Calculated properties

Compound	Symmetry	Method	Result
cubic Rb3KBr4	No. 221	PBEsol	volume of the unit cell (8 atoms) 312.2 Å³; volume per atom 39.03 Å³
rock-salt PbS	-	PBEsol	volume of the conventional unit cell (8 atoms) 205.7 Å³